Formula & Symmetry & Functional & Remark & Result \\
\hline
rhombohedral zirconium(IV) selenide & #160 & GFN1-xTB (tight binding) & doubtful: it relaxed to a cell whose proportions differ from the given one's by over 8% & unit cell volume (hexagonal axes) 214.2 Å³; number of formula units Z 3 \\
ZrMo2O8 & C2/m & HSE06+D3(BJ) & - & conventional cell volume (22 atoms) 328.6 Å³; volume per atom 14.94 Å³ \\